Simulation summary

Crystal  Symmetry  Theory  Result
GeS2  P42/nmc  r²SCAN+rVV10  stiffness coefficient c11 157 GPa; stiffness coefficient c12 -2.1 GPa; stiffness coefficient c13 13.3 GPa; stiffness coefficient c33 28.9 GPa; stiffness coefficient c44 12.6 GPa; stiffness coefficient c66 5.0 GPa
Ca2AuIn8  P4/mmm  DFT (r2SCAN)  stiffness coefficient c11 79.0 GPa; stiffness coefficient c12 25.7 GPa; stiffness coefficient c13 37.8 GPa; stiffness coefficient c33 71.6 GPa; stiffness coefficient c44 20.6 GPa; stiffness coefficient c66 16.6 GPa
Cr2N  P-31m, #162  DFT (r2SCAN)  stiffness coefficient c11 341 GPa; stiffness coefficient c12 64.0 GPa; stiffness coefficient c13 115 GPa; stiffness coefficient c33 337 GPa; stiffness coefficient c44 147 GPa; stiffness coefficient c15 -13.7 GPa
Ag2BaF8Ru  P2/m, #10  DFT (r2SCAN)  stiffness coefficient c44 9.9 GPa; stiffness coefficient c55 11.2 GPa; stiffness coefficient c66 11.7 GPa; stiffness coefficient c15 -11.8 GPa; stiffness coefficient c25 -5.5 GPa; stiffness coefficient c35 -13.2 GPa